Au5Cu3 (space group No. 107) was studied in HSE06, where its volume equals 15.6 Å³/atom.

Within N12, Cu3Y2Zr (space group No. 164) is found to have a volume of 19.3 Å³/atom.

Within r2SCAN+rVV10, Cs2KAt3 (space group P-3m1) is found to have a volume of 55.1 Å³/atom.

CNdY (space group No. 166) was studied in rev-vdW-DF2, where its volume equals 23.9 Å³/atom.

Ag4SnSb (space group C2/m) was studied in PBEsol, where its volume equals 19.9 Å³/atom.

Within r2SCAN+U, Cr3Li4Ni3O16Te2 (space group No. 8) is found to have a volume of 10.1 Å³/atom.

InPd (space group Pm-3m) was studied in LDA, where its volume equals 16.6 Å³/atom.

LaCoZn3 (space group Pm-3m) was studied in r2SCAN, where its volume equals 19.3 Å³/atom.

Within r2SCAN, Cd2Hf2Mn (space group No. 139) is found to have a volume of 19.8 Å³/atom.

Within r2SCAN, GaAlTe3 (space group Cc) is found to have a volume of 32.5 Å³/atom.

Within r2SCAN+SOC, MoPt3 (space group No. 139) is found to have a volume of 15.1 Å³/atom.

TiFeGe (space group P63/mmc) was studied in PBEsol, where its volume equals 13.0 Å³/atom.